Simulation summary

formula, space group, functional, average partial charge on lanthanum by Bader partitioning [e], average partial charge on yttrium by Bader partitioning [e], average partial charge on rhodium by Bader partitioning [e]
tetragonal LaY4Rh5, P4/mmm, r2SCAN, 1.29, 1.62, -1.55